DFT results

PbMgGeO4 [Pmc2_1]
functional: LDA
remark: doubtful: the cell isn't fully relaxed
average volume per atom: 12.4 Å³/atom